Simulation summary

Within r2SCAN, fluorite-type SiO2 (Fm-3m) is found to have a unit cell volume (Z = 4) of 92.95 Å³. Within LDA, Na2ThF6 (P-62m) is found to have a volume of the conventional unit cell of 110.1 Å³ and a number of atoms in the cell of 9. Within PET-MAD-S 1.6 (machine-learned potential), Zn4SiGeO8 (F-43m) is found to have a conventional cell volume of 557.4 Å³ and a number of formula units Z of 4. NiZr2Si3 (Fmmm) was studied in r2SCAN, where its unit-cell volume (Z = 8) equals 759.8 Å³ and its volume per atom equals 15.83 Å³. NiPtMo2Si2 (F-43m) was studied in PBEsol, where its volume of the conventional unit cell (Z = 16) equals 1476 Å³ and its volume per atom equals 15.38 Å³. Mo2SiP (P4mm) was studied in PET-OMat-S (machine-learned potential), where its unit cell volume equals 55.85 Å³ and its number of formula units Z equals 1. Within CHGNet 0.3.0 (machine-learned potential), MnN (P63mc) is found to have a unit cell volume of 39.67 Å³ and a number of formula units Z of 2. AlAgSeTe (I2_12_12_1) was studied in PBEsol, where its unit cell volume (Z = 4) equals 430.0 Å³. Within rev-vdW-DF2, Zr5S6Te4 (P3m1) is found to have a volume of the conventional unit cell of 382.2 Å³ and a number of atoms in the cell of 15. Within r2SCAN+rVV10, AgRbBr3 (C2/m) is found to have a volume of the unit cell (Z = 4) of 607.2 Å³ and a volume per atom of 30.36 Å³. tungsten(VI) oxide (WO3) (Imm2) was studied in r2SCAN, where its volume of the conventional unit cell equals 217.9 Å³, its number of atoms in the cell equals 16 and its volume per atom equals 13.62 Å³. GaInZn3O6 (R3m) was studied in PBEsol, where its conventional cell volume (hexagonal axes) equals 401.1 Å³ and its number of atoms in the cell equals 33. Within r2SCAN, Cu2BiYSr2O7 (Ima2) is found to have a unit-cell volume of 717.1 Å³ and a number of atoms in the cell of 52. AuAgCs6O2 (P-6m2) was studied in SCAN, where its unit-cell volume (Z = 1) equals 384.2 Å³ and its volume per atom equals 38.42 Å³. Zn4SiGe3N8 (P1) was studied in PBE, where its conventional cell volume equals 192.7 Å³ and its number of formula units Z equals 1. GeSiC2 (R3m) was studied in GFN1-xTB (tight binding), where its unit-cell volume (hexagonal axes) equals 146.5 Å³ and its number of atoms in the cell equals 12. Within PBEsol, Mg2Al5In (C222) is found to have a conventional cell volume (16 atoms) of 295.6 Å³. CdBi2S4 (C2/m) was studied in HSEsol, where its unit cell volume (28 atoms) equals 676.2 Å³. Within PBE, half-Heusler NiTiGe (F-43m) is found to have a unit-cell volume of 181.6 Å³, a number of formula units Z of 4 and a volume per atom of 15.13 Å³. Within r2SCAN, niobium diphosphide (NbP2) (C2/m) is found to have a unit-cell volume of 193.1 Å³ and a number of atoms in the cell of 12. Nb4SbS8 (Pmma) was studied in r2SCAN+rVV10, where its volume of the unit cell equals 531.2 Å³ and its number of formula units Z equals 2. Sn4Ag3Ni5Zr4 (P-43m) was studied in vdW-DF2, where its volume of the unit cell (16 atoms) equals 301.0 Å³. Within r2SCAN, SnCaGeO5 (P-1) is found to have a conventional cell volume of 204.5 Å³, a number of formula units Z of 2 and a volume per atom of 12.78 Å³. Within HSE06, Al8Ag7NaO16 (P-6m2) is found to have a cell volume (Z = 1) of 352.6 Å³ and a volume per atom of 11.02 Å³.